the study of adsorption in HSE06+D4 (starting from r2SCAN's structures) gives rhombohedral ZrSrN2(10-14) surface (space group R-3m, No. 166) (remark: at this coverage) an E_ads(H) from HSE06+D4 of -0.31 eV.

the study of adsorption in HSE06+D4 (starting from r2SCAN's structures) predicts that half-Heusler BiRhHf(100) surface has an E_ads(H) from HSE06+D4 of -0.46 eV, a ΔE_ads(CO) at the HSE06-D4 level of -1.79 eV and an E_ads(H) − E_ads(CO) (HSE06+D4) of 1.34 eV.